First-principles data

Formula & Symmetry & Functional & Result \\
\hline
Na-Ir compound NaIr$_{2}$ & #227 & PBEsol & cell volume (Z = 8) 400.4 Å³ \\
Pd-Au compound Pd$_{3}$Au & #25 & r2SCAN & cell volume (Z = 1) 62.54 Å³; volume per atom 15.63 Å³ \\